Simulation summary

With r²SCAN with HSE06 band edges, we obtain for B vacancy in BaZr(BO3)2 [R-3] a zero phonon line (electron capture at charge -1) of 3.30 eV.
Calculations on a vacant magnesium site (Va_Mg) in ilmenite-type MgGeO3 with r²SCAN with HSE06 band edges (remark: further charges may be stable) yield a zero phonon line (electron capture at charge -1) of 3.64 eV, a relaxation energy (electron capture at charge -1) of 1.31 eV, a mean phonon energy (electron capture at charge -1) of 67 meV, a lower bound on the Huang Rhys factor (electron capture at charge -1) of 19.4, a classical barrier to nonradiative capture (electron capture at charge -1) of 1.04 eV and an emission peak if radiative (electron capture at charge -1) of 2.33 eV.
Calculations on germanium-site antimony (Sb_Ge) in InAgGeTe4 [I-4] with r²SCAN+rVV10 with HSE06 band edges (remark: further charges may be stable) yield a zero phonon line (hole capture at charge 0) of 0.75 eV, a relaxation energy (hole capture at charge 0) of 0.15 eV, a mean phonon energy (hole capture at charge 0) of 14 meV, a lower bound on the Huang Rhys factor (hole capture at charge 0) of 10.6, a classical barrier to nonradiative capture (hole capture at charge 0) of 0.61 eV and an emission peak if radiative (hole capture at charge 0) of 0.60 eV.
Calculations on a native bismuth interstitial (Bi_i) in Bi3Mg3La [R-3] with r²SCAN+rVV10 with HSE06 band edges (remark: further charges may be stable) yield a zero phonon line (electron capture at charge +3) of 0.57 eV, a relaxation energy (electron capture at charge +3) of 0.10 eV, an emission peak if radiative (electron capture at charge +3) of 0.48 eV and an emission width at 300 K (electron capture at charge +3) of 0.17 eV.
Calculations on Zn on Ga's site in ZnGa2Se4 [P-42m] with r²SCAN with HSE06 band edges (remark: further charges may be stable) yield a zero phonon line (electron capture at charge 0) of 1.64 eV, a relaxation energy (electron capture at charge 0) of 0.39 eV, a mean phonon energy (electron capture at charge 0) of 18 meV, a lower bound on the Huang Rhys factor (electron capture at charge 0) of 21.5, a classical barrier to nonradiative capture (electron capture at charge 0) of 1.00 eV and an emission peak if radiative (electron capture at charge 0) of 1.25 eV.
With r²SCAN with HSE06 band edges, we obtain for S on P's site in HgPbP14 [Pnma] (site 8d at 0.14 0.05 0.14) (remark: further charges may be stable) a zero phonon line (hole capture at charge -1) of 1.44 eV, a relaxation energy (hole capture at charge -1) of 0.45 eV, a mean phonon energy (hole capture at charge -1) of 15 meV, a lower bound on the Huang Rhys factor (hole capture at charge -1) of 30.8, a classical barrier to nonradiative capture (hole capture at charge -1) of 0.54 eV and an emission peak if radiative (hole capture at charge -1) of 0.99 eV.
Calculations on magnesium-site praseodymium (Pr_Mg) in MgN2H6Cl2 [C2/m] with r²SCAN+rVV10 with HSE06 band edges (remark: The perfect crystal gains by a distortion that a defect or a carrier set off in another calculation, so it is probably unstable at 0 K, and these numbers are for the undistorted form) yield a zero phonon line (hole capture at charge 0) of 5.08 eV, a relaxation energy (hole capture at charge 0) of 0.78 eV, a mean phonon energy (hole capture at charge 0) of 63 meV and an emission peak if radiative (hole capture at charge 0) of 4.29 eV.
With r²SCAN with HSE06 band edges, we obtain for a vacant oxygen site (Va_O) in Ta2MgBa3O9 [P-3m1] (atomic position 6i: 0.17, 0.83, 0.68) (remark: further charges may be stable) a zero phonon line (hole capture at charge +1) of 3.41 eV, a relaxation energy (hole capture at charge +1) of 1.15 eV, a mean phonon energy (hole capture at charge +1) of 57 meV, a lower bound on the Huang Rhys factor (hole capture at charge +1) of 20.3, a classical barrier to nonradiative capture (hole capture at charge +1) of 1.10 eV and an emission peak if radiative (hole capture at charge +1) of 2.26 eV.
Calculations on selenium-site phosphorus (P_Se) in SnCsSe3 [P-1] (atomic position 2i: 0.19, 0.62, 0.61) with r²SCAN+rVV10 with HSE06 band edges yield a zero phonon line (hole capture at charge -1) of 1.39 eV, a relaxation energy (hole capture at charge -1) of 0.38 eV, a mean phonon energy (hole capture at charge -1) of 25 meV, a lower bound on the Huang Rhys factor (hole capture at charge -1) of 15.6, a classical barrier to nonradiative capture (hole capture at charge -1) of 0.65 eV and an emission peak if radiative (hole capture at charge -1) of 1.00 eV.
With r²SCAN+rVV10 with HSE06 band edges, we obtain for sulfur-site arsenic (As_S) in Pd3P2S8 [P-3m1] (atomic position 6i: 0.18, 0.82, 0.19) a zero phonon line (electron capture at charge 0) of 1.48 eV, a relaxation energy (electron capture at charge 0) of 0.33 eV, a mean phonon energy (electron capture at charge 0) of 19 meV, a lower bound on the Huang Rhys factor (electron capture at charge 0) of 17.3, a classical barrier to nonradiative capture (electron capture at charge 0) of 0.98 eV and an emission peak if radiative (electron capture at charge 0) of 1.15 eV.
Calculations on zirconium-site iron (Fe_Zr) in tetragonal perovskite ZrSrO3 with r²SCAN with HSE06 band edges (remark: further charges may be stable; The perfect crystal gains by a distortion that a defect or a carrier set off in another calculation, so it is probably unstable at 0 K, and these numbers are for the undistorted form) yield a zero phonon line (electron capture at charge 0) of 3.27 eV, a relaxation energy (electron capture at charge 0) of 1.31 eV, a mean phonon energy (electron capture at charge 0) of 75 meV, a lower bound on the Huang Rhys factor (electron capture at charge 0) of 17.4, a classical barrier to nonradiative capture (electron capture at charge 0) of 0.74 eV and an emission peak if radiative (electron capture at charge 0) of 1.97 eV.
Calculations on a vacant oxygen site (Va_O) in TiSr6O8 [Fm-3m] (24e site (0.2, 0, 0)) with r²SCAN with HSE06 band edges (remark: further charges may be stable) yield a zero phonon line (hole capture at charge +1) of 2.83 eV, a relaxation energy (hole capture at charge +1) of 0.77 eV, a mean phonon energy (hole capture at charge +1) of 47 meV, a lower bound on the Huang Rhys factor (hole capture at charge +1) of 16.5, a classical barrier to nonradiative capture (hole capture at charge +1) of 1.38 eV and an emission peak if radiative (hole capture at charge +1) of 2.06 eV.
With r²SCAN with HSE06 band edges, we obtain for silicon-site lanthanum (La_Si) in 4H-SiC [P63mc] (Wyckoff position 2a (0, 0, 0)) a zero phonon line (electron capture at charge 0) of 1.84 eV, a relaxation energy (electron capture at charge 0) of 0.42 eV, a mean phonon energy (electron capture at charge 0) of 71 meV, a lower bound on the Huang Rhys factor (electron capture at charge 0) of 6.0, a classical barrier to nonradiative capture (electron capture at charge 0) of 1.18 eV and an emission peak if radiative (electron capture at charge 0) of 1.41 eV.
With r²SCAN with HSE06 band edges, we obtain for oxygen-site chlorine (Cl_O) in NaNO [P21/c] (4e site (0.03, 0.15, 0.86)) a zero phonon line (hole capture at charge -1) of 2.81 eV, a relaxation energy (hole capture at charge -1) of 1.32 eV, a mean phonon energy (hole capture at charge -1) of 63 meV, a lower bound on the Huang Rhys factor (hole capture at charge -1) of 20.9, a classical barrier to nonradiative capture (hole capture at charge -1) of 0.42 eV and an emission peak if radiative (hole capture at charge -1) of 1.49 eV.
With r²SCAN with HSE06 band edges, we obtain for scandium on the bismuth site (Sc_Bi) in ScBiSr2O6 [P21/c] a zero phonon line (electron capture at charge -1) of 2.38 eV, a relaxation energy (electron capture at charge -1) of 0.92 eV, a mean phonon energy (electron capture at charge -1) of 55 meV, a lower bound on the Huang Rhys factor (electron capture at charge -1) of 16.7, a classical barrier to nonradiative capture (electron capture at charge -1) of 0.58 eV and an emission peak if radiative (electron capture at charge -1) of 1.46 eV.
With r²SCAN with HSE06 band edges, we obtain for a native oxygen interstitial (O_i) in CuY3O6 [P-1] (remark: further charges may be stable) a zero phonon line (hole capture at charge -1) of 1.77 eV and a relaxation energy (hole capture at charge -1) of 1.45 eV.
Calculations on silicon-site cerium (Ce_Si) in β-Si3N4 [P63/m] with DFT-HSE06 yield a zero phonon line (hole capture at charge -1) of 3.05 eV, a relaxation energy (hole capture at charge -1) of 0.73 eV, a mean phonon energy (hole capture at charge -1) of 101 meV, a lower bound on the Huang Rhys factor (hole capture at charge -1) of 7.2, a classical barrier to nonradiative capture (hole capture at charge -1) of 1.85 eV and an emission peak if radiative (hole capture at charge -1) of 2.32 eV.
Calculations on interstitial V in tetragonal zircon BiVO4 [I41/amd] with r²SCAN with HSE06 band edges (remark: further charges may be stable) yield a zero phonon line (electron capture at charge +4) of 1.99 eV, a relaxation energy (electron capture at charge +4) of 0.71 eV, a mean phonon energy (electron capture at charge +4) of 75 meV, a lower bound on the Huang Rhys factor (electron capture at charge +4) of 9.5 and an emission peak if radiative (electron capture at charge +4) of 1.28 eV.
Calculations on Zr on Sc's site in Rb2TbScTe4 [P2/m] with r²SCAN+rVV10 with HSE06 band edges yield a zero phonon line (hole capture at charge 0) of 1.12 eV, a relaxation energy (hole capture at charge 0) of 0.24 eV, a mean phonon energy (hole capture at charge 0) of 18 meV, a lower bound on the Huang Rhys factor (hole capture at charge 0) of 13.7, a classical barrier to nonradiative capture (hole capture at charge 0) of 0.79 eV and an emission peak if radiative (hole capture at charge 0) of 0.88 eV.
With r²SCAN with HSE06 band edges, we obtain for arsenic-site carbon (C_As) in orthorhombic antiperovskite Ca3AsN a zero phonon line (electron capture at charge 0) of 1.13 eV, a relaxation energy (electron capture at charge 0) of 0.41 eV, a mean phonon energy (electron capture at charge 0) of 39 meV, a lower bound on the Huang Rhys factor (electron capture at charge 0) of 10.6, a classical barrier to nonradiative capture (electron capture at charge 0) of 0.31 eV and an emission peak if radiative (electron capture at charge 0) of 0.71 eV.
Calculations on a vacant indium site (Va_In) in Ga2InTe3 [C2/m] with r²SCAN+rVV10 with HSE06 band edges (remark: further charges may be stable) yield a zero phonon line (hole capture at charge -3) of 1.37 eV, a relaxation energy (hole capture at charge -3) of 0.33 eV, a mean phonon energy (hole capture at charge -3) of 9 meV, a lower bound on the Huang Rhys factor (hole capture at charge -3) of 38.8, a classical barrier to nonradiative capture (hole capture at charge -3) of 0.80 eV and an emission peak if radiative (hole capture at charge -3) of 1.04 eV.
With r²SCAN+rVV10 with HSE06 band edges, we obtain for tellurium on the indium site (Te_In) in In2Te2Se [Cc] (Wyckoff position 4a (0.05, 0.26, 0.51)) a zero phonon line (electron capture at charge 0) of 0.83 eV, a relaxation energy (electron capture at charge 0) of 0.39 eV, a mean phonon energy (electron capture at charge 0) of 15 meV, a lower bound on the Huang Rhys factor (electron capture at charge 0) of 26.0, a classical barrier to nonradiative capture (electron capture at charge 0) of 0.12 eV and an emission peak if radiative (electron capture at charge 0) of 0.44 eV.
With r²SCAN with HSE06 band edges, we obtain for magnesium-site nickel (Ni_Mg) in MgBa2Ge2O7 [P-421m] a zero phonon line (electron capture at charge +1) of 3.25 eV, a relaxation energy (electron capture at charge +1) of 1.14 eV, a mean phonon energy (electron capture at charge +1) of 76 meV, a lower bound on the Huang Rhys factor (electron capture at charge +1) of 15.0 and an emission peak if radiative (electron capture at charge +1) of 2.11 eV.
With r²SCAN+rVV10 with HSE06 band edges, we obtain for germanium on the cadmium site (Ge_Cd) in stannite CdAg2GeSe4 [I-42m] a zero phonon line (electron capture at charge +1) of 0.62 eV, a relaxation energy (electron capture at charge +1) of 0.35 eV, a mean phonon energy (electron capture at charge +1) of 16 meV, a lower bound on the Huang Rhys factor (electron capture at charge +1) of 21.2 and a classical barrier to nonradiative capture (electron capture at charge +1) of 0.05 eV.
Calculations on Ho on Ag's site in Ag3NbS4 [P-43m] with r²SCAN+rVV10 with HSE06 band edges yield a zero phonon line (electron capture at charge +1) of 1.47 eV, a relaxation energy (electron capture at charge +1) of 0.09 eV, an emission peak if radiative (electron capture at charge +1) of 1.38 eV and an emission width at 300 K (electron capture at charge +1) of 0.16 eV.
Calculations on a vacant sulfur site (Va_S) in Ag2B2SeS3 [C2] (4c site (0.26, 0.22, 0.35)) with r²SCAN with HSE06 band edges yield a zero phonon line (electron capture at charge +2) of 1.54 eV, a relaxation energy (electron capture at charge +2) of 0.34 eV, a mean phonon energy (electron capture at charge +2) of 28 meV, a classical barrier to nonradiative capture (electron capture at charge +2) of 1.03 eV, an emission peak if radiative (electron capture at charge +2) of 1.19 eV and an emission width at 300 K (electron capture at charge +2) of 0.33 eV.
Calculations on interstitial H in Ge2SeS [P21/m] with r²SCAN+rVV10 with HSE06 band edges yield a zero phonon line (hole capture at charge 0) of 1.22 eV, a relaxation energy (hole capture at charge 0) of 0.52 eV, a mean phonon energy (hole capture at charge 0) of 121 meV, a classical barrier to nonradiative capture (hole capture at charge 0) of 0.24 eV, an emission peak if radiative (hole capture at charge 0) of 0.70 eV and an emission width at 300 K (hole capture at charge 0) of 0.59 eV.
With r²SCAN with HSE06 band edges, we obtain for interstitial Cd in CdPdF6 [R-3] (remark: further charges may be stable) a zero phonon line (hole capture at charge +1) of 2.42 eV, a relaxation energy (hole capture at charge +1) of 1.09 eV, a mean phonon energy (hole capture at charge +1) of 48 meV, a lower bound on the Huang Rhys factor (hole capture at charge +1) of 22.6, a classical barrier to nonradiative capture (hole capture at charge +1) of 0.40 eV and an emission peak if radiative (hole capture at charge +1) of 1.33 eV.
With DFT-HSE06, we obtain for Fe on Ga's site in ZnInGaO4 [R3m] a zero phonon line (electron capture at charge +1) of 2.39 eV, a relaxation energy (electron capture at charge +1) of 0.97 eV, a mean phonon energy (electron capture at charge +1) of 82 meV, a lower bound on the Huang Rhys factor (electron capture at charge +1) of 11.7, a classical barrier to nonradiative capture (electron capture at charge +1) of 0.53 eV and an emission peak if radiative (electron capture at charge +1) of 1.43 eV.
With DFT-HSE06, we obtain for N on O's site in Sn3GeO8 [Immm] (site 4h at 0 0.2 0.5) a zero phonon line (hole capture at charge -1) of 2.24 eV, a relaxation energy (hole capture at charge -1) of 1.11 eV, a mean phonon energy (hole capture at charge -1) of 60 meV, a lower bound on the Huang Rhys factor (hole capture at charge -1) of 18.6, a classical barrier to nonradiative capture (hole capture at charge -1) of 0.28 eV and an emission peak if radiative (hole capture at charge -1) of 1.12 eV.
Calculations on N on O's site in Zn3Mo2O9 [P21/m] (site 2e at 0.34 0.25 0.74) with r²SCAN with HSE06 band edges yield a zero phonon line (electron capture at charge 0) of 2.86 eV, a relaxation energy (electron capture at charge 0) of 0.88 eV, a mean phonon energy (electron capture at charge 0) of 78 meV, a lower bound on the Huang Rhys factor (electron capture at charge 0) of 11.2, a classical barrier to nonradiative capture (electron capture at charge 0) of 1.12 eV and an emission peak if radiative (electron capture at charge 0) of 1.98 eV.
Calculations on Ga vacancy in InGa2N3 [Cmc21] with r²SCAN with HSE06 band edges (remark: further charges may be stable) yield a zero phonon line (electron capture at charge +2) of 1.11 eV, a relaxation energy (electron capture at charge +2) of 0.76 eV, a mean phonon energy (electron capture at charge +2) of 45 meV, a lower bound on the Huang Rhys factor (electron capture at charge +2) of 16.8 and a classical barrier to nonradiative capture (electron capture at charge +2) of 0.04 eV.